Calculated properties

potassium tetraperoxotantalate(V) (K₃Ta(O₂)₄) (I4̄2m) was studied in DFT (r2SCAN), where its largest longitudinal e equals 0.38 C/m², its largest longitudinal d equals 12.1 pC/N, its size of hydrostatic d equals 0.0 pC/N, its largest longitudinal g equals 136 mV m/N, its largest thickness coupling k2 equals 2.8 % and its largest clamped film e31f equals 0.84 C/m².